Computed values

AgGaSe2 (110) with a Si (111) overlayer by r²SCAN+rVV10 with HSE06 band edges => band offset VBM(Si) − VBM(AgGaSe2) 0.581 eV, band offset CBM(Si) − CBM(AgGaSe2) 0.308 eV
Na2BiS3 (P-1) by r2SCAN => calculated minimum direct band gap 1.67 eV, calculated band gap including spin-orbit coupling 1.42 eV
cubic PbS (lead sulfide) (Pm-3m), hole transport by HSE06 + SOC => peak thermoelectric power factor per relaxation time at room temperature 35 ×10¹⁰ W/(m K² s), peak thermoelectric power factor per relaxation time at 600 K 100 ×10¹⁰ W/(m K² s), peak thermoelectric power factor per relaxation time at 900 K 160 ×10¹⁰ W/(m K² s)
TbHg (110)/CdTe (110) junction by r²SCAN+rVV10 (remark: this method failed a lab check: work of separation) => work of separation per unit area 1.32 J/m^2
Mn2FeSi (Pmmm) by r2SCAN => PDOS(EF) of manganese 3d orbitals per eV per atom of Mn 0.48, PDOS(EF) of iron 3d orbitals per eV per atom of Fe 0.56, PDOS(EF) of silicon 3p orbitals per eV per atom of Si 0.18
CaPbMgTe3 (P3m1), interstitial H by the study of a defect in HSE06 (with r²SCAN+rVV10's lattice and size correction) => donor level below the CBM (HSE06) 1.00 eV, HSE06 acceptor ionisation energy of the defect, measured from the top of the valence band 0.60 eV, deepest defect energy level above the VBM or below the CBM, whichever is closer (DFT-HSE06) 0.60 eV, HSE06 ΔE_form(H_i, q = +1) at the top of the valence band with the chemical potential taken from H2 gas 1.41 eV
tetragonal HgBeSe2 (I-42d), europium-on-mercury substitution, growth conditions most conducive to defect formation by r²SCAN with HSE06 band edges => E_form at the VBM (q = +1) 0.62 eV, E_form at the VBM (q = 0) 1.15 eV, E_form at the VBM (q = -1) 3.73 eV
FrCmSe4 (P4/nbm) by r²SCAN+rVV10 => volume per atom 30.6 Å^3/atom
Li8PbO6 (R-3) by r2SCAN => dNN(Li–O) 1.87 Å, dNN(Pb–O) 2.19 Å
orthorhombic BiNbO4 (bismuth niobate) (Cmc21), (110)-oriented surface, slab thickness = 11.3 Å by PBEsol => surface energy per unit area 0.51 J/m^2
1L-Sb2Te3 in contact with 1T-TaSe2 by r²SCAN+rVV10 => work of adhesion W_adh for rigid separation 0.293 J/m^2, interfacial separation d_int 3.375 Å, contact work function 4.849 eV
orthorhombic AgAl2AsS2 (Cmc21) by HSE06 => calculated energy gap 2.43 eV
BiIrF8 (P21/m) by r²SCAN+rVV10 shifted to the HSE06 gap => refractive index at 589 nm at 20° to the c axis 1.79, refractive index at 589 nm for light polarized at 37° to a 1.82, n (E ∥ b, λ = 589 nm) 1.90
Cs7Au5O2 (Immm) by r²SCAN + SOC (remark: The undoped crystal's own electrons and holes change the coefficient by 10 μV/K or more up to 10¹⁹ per cm³ at 900 K, and the second set's often at heavier doping and lower temperature too. Those values, of which some even have their sign reversed, hang on the gap, and on giving electrons and holes the same relaxation time. r2SCAN usually makes a gap too narrow. HSE06 gives these bands a gap of 1.71 eV) => intrinsic Seebeck coefficient at 600 K with DOS scattering -803 μV K⁻¹, intrinsic Seebeck coefficient at 900 K with DOS scattering -550 μV K⁻¹
orthorhombic BeSiAsP (Pmm2) by DD-RSH-CAM with spin-orbit coupling => calculated energy gap 1.29 eV
monoclinic ordered Ga0.6Al0.4As0.6P0.4 (Cm), shear strain of +0.75% between the [001] and [010] directions by MACE-MPA-0 (machine-learned potential) => lowest zone-centre optic mode frequency (negative when imaginary) 71.07 cm^-1
tetragonal CaMnFeP2 (I-4m2) by r²SCAN + SOC => spin part of the magnetisation 0.14 T
orthorhombic Ir11Zn6B5 (Pmm2) by r2SCAN => net magnetization 0.00 Bohr magnetons per atom
CaCoO3 (P-1) by r²SCAN+U => E_hull 100 meV atom⁻¹, ρ_calc 4.31 g/cc
rhombohedral Na8CeSi6O18 (R-3m) by r2SCAN => elastic modulus c11 158 GPa, elastic modulus c12 72.4 GPa, elastic modulus c13 58.5 GPa, elastic modulus c33 148 GPa, elastic modulus c44 39.1 GPa, elastic modulus c14 1.6 GPa
Ba4Cu3In (Pmm2) by r2SCAN => mean atoms-in-molecules (AIM) charge on Ba 1.02 e, mean atoms-in-molecules (AIM) charge on Cu -0.99 e, mean atoms-in-molecules (AIM) charge on In -1.11 e
tetragonal Zr2FePtSb2 (I-42d) by r2SCAN => band center of the strongest IR absorption 247 cm^-1, band strength A of the most intense IR absorption 1640 km/mol, sum of infrared (IR) band intensities 3423 km/mol, highest polar LO phonon frequency 289 cm^-1
orthorhombic Sm2CuAs3O (Pnma) by r2SCAN => shear modulus μ 46.1 GPa, Young's modulus of elasticity 118 GPa, Poisson's ratio 0.28, ρ_calc 7.34 g/cc, incompressibility K 90.9 GPa, Ranganathan–Ostoja-Starzewski anisotropy index 0.52
wollastonite-type calcium metagermanate by r²SCANh (remark: without LO-TO splitting) => highest optical phonon frequency at Γ 963 cm^-1
trigonal S (sulfur) (P3221), hole transport by r²SCAN + SOC => thermopower at 600 K for a doping level of 1e+18 cm⁻³ 722 μV K⁻¹, thermopower at 600 K for a doping level of 1e+19 cm⁻³ 524 μV K⁻¹, thermopower at 600 K for a doping level of 1e+20 cm⁻³ 329 μV K⁻¹, thermopower at 600 K for a doping level of 1e+21 cm⁻³ 146 μV K⁻¹
trigonal NaAgRuF6 (P-31c) by r2SCAN => average electron effective mass 13.00 mₑ
LaMg2Ni3 (P6/mmm) by r2SCAN => bulk resistivity times mean free path along the axis where the product is largest 21.0 ×10⁻¹⁶ Ω m²
BaY2TiN4 (Cmcm) by r2SCAN => number of electrons in occupied 5p states per Ba atom 5.9, mean energy of the filled barium 5p states measured from the valence band edge -12.12 eV, number of electrons in occupied 4d states per Y atom 1.5, mean energy of the filled yttrium 4d states measured from the valence band edge -1.77 eV, number of electrons in occupied 3d states per Ti atom 2.4, mean energy of the filled titanium 3d states measured from the valence band edge -2.38 eV
orthorhombic Ca2Fe2O5 (dicalcium ferrite) (Pbam) by r²SCAN+U => average electron effective mass 1.70 mₑ
alpha-alumina, fluorine–vacancy complex (F_O–V_Al) by PBE0 => (0/1-) CTL above the VBM 1.93 eV, (1-/2-) CTL above the VBM 2.15 eV
orthorhombic Ba4PoSe3 (Pmmm) by r²SCAN+rVV10 => mean atoms-in-molecules (AIM) charge on Ba 1.42 e, mean atoms-in-molecules (AIM) charge on Po -1.34 e, mean atoms-in-molecules (AIM) charge on Se -1.45 e
HoTeI (Pmmn) by r²SCAN+rVV10 => hole density-of-states effective mass 1.1 mₑ, Nv at room temperature 2.9e+19 cm⁻³, energy offset between the first and second valence bands 0.14 eV